Computed values

compound	symmetry	theory	result
rhombohedral Ag₂MgC₂O₆	R3̄, #148	rSCAN	volume of the conventional unit cell (hexagonal axes, 33 atoms) 361.1 Å³
hexagonal SrZnSn	P6₃/mmc, #194	DFT (r2SCAN)	volume of the conventional unit cell 169.3 Å³; number of formula units Z 2
orthorhombic Sr₂SnO₄ (distrontium stannate)	Cmce, #64	DFT (r2SCAN)	volume of the conventional unit cell 418.5 Å³; number of formula units Z 4
tetragonal NdBiSbO₄Cl	I4/mmm, #139	MACE-MPA-0 (machine-learned potential)	volume of the conventional unit cell (32 atoms) 554.3 Å³
tetragonal CsK₂TcO₄	I4̄2m, #121	DFT (r2SCAN)	volume of the conventional unit cell (Z = 2) 336.6 Å³
cubic Sr₄Al₆O₁₂S	I4̄3m, #217	DFT (r2SCAN)	volume of the conventional unit cell (46 atoms) 797.6 Å³
orthorhombic CaIrGa₄	Cmcm, #63	DFT (r2SCAN)	volume of the conventional unit cell 438.7 Å³; number of atoms in the cell 24; volume per atom 18.28 Å³
SrCoZn6	P4/mmm	PET-OMat-S (machine-learned potential)	volume of the conventional unit cell (8 atoms) 148.7 Å³
tetragonal BaGa₂Te₄	P4/nbm, #125	PET-OMAD-S (machine-learned potential)	volume of the conventional unit cell (Z = 2) 469.0 Å³
monoclinic GaV₂O₆	Cm, #8	r2SCAN+U	volume of the conventional unit cell 224.1 Å³; number of atoms in the cell 18
NaLiGaBr3	P21/m	r2SCAN+rVV10	volume of the conventional unit cell (Z = 2) 330.1 Å³; volume per atom 27.51 Å³
orthorhombic Fe₃CoNi₂Zn₂N₂	Fmmm, #69	hybrid DFT (HSE06)	volume of the conventional unit cell 447.5 Å³; number of atoms in the cell 40; volume per atom 11.19 Å³
geikielite (MgTiO3)	R-3	DFT-PBEsol	volume of the conventional unit cell (hexagonal axes, 30 atoms) 306.0 Å³
orthorhombic NiSeO₄ (nickel(II) selenate)	Cmcm, #63	r2SCAN+U	volume of the conventional unit cell (Z = 4) 280.6 Å³
cubic Cs₂NaInCl₆ (cesium sodium indium chloride)	Fm3̄m, #225	DFT (LDA)	volume of the conventional unit cell 1089 Å³; number of formula units Z 4; volume per atom 27.23 Å³
Os2Ge	Pnma	DFT (r2SCAN)	volume of the conventional unit cell 169.2 Å³; number of formula units Z 4